Computed values

MnGaGe (P4/nmm), single antimony impurity atom | r²SCAN (remark: it replaces Ge; with a chemical potential of 0.0 eV for the replaced atom) | solution energy E_sol (elemental solute reference) 0.25 eV
P6₃/mmc Co(101̄1)/P6₃/m Si₃N₄(101̄0) | r2SCAN+rVV10 | shortest interatomic distance across the interface 2.07 angstrom | interface dipole barrier -0.484 eV
Pm-3n Nb3Ge(100) on Fm-3m LiCl(100) | r2SCAN+rVV10 with HSE06 band edges (remark: this method failed a lab check: a barrier's change between two metals on one substrate) | n-type Schottky barrier height 2.78 eV | p-type Schottky barrier height 5.11 eV
MgBeTe₂ (I4̄2d) | derived from a search for surface states (r2SCAN) (remark: may differ on a face or cut of like energy) | surface-to-bulk band gap ratio (semilocal DFT) 100 %
WNi₆Rh₂ (C2/m) | r²SCAN | W local moment -0.12 μB | Rh local moment 0.22 μB
Hf2ZrTiO8 (C2/m) | GGA-PBEsol | hole effective mass (harmonic mean over directions) 2.181 mₑ
BaCaRu₂O₈ (R3̄) | r2SCAN shifted to the HSE06 gap | calculated onset–gap separation (E_onset − E_gap) 0.08 eV | direct absorption edge (α = 10 μm⁻¹) 2.78 eV | α at 589 nm (direct transitions only) 0.00 per μm | ideal solar cell efficiency for a 0.5 μm thick absorber with direct absorption only 8.2 %
Mg₃NbAu₄ (P4/mmm) | GGA-PBEsol | electronic DOS in a window of about ±0.2 eV centered on the Fermi energy 0.412 states/eV per atom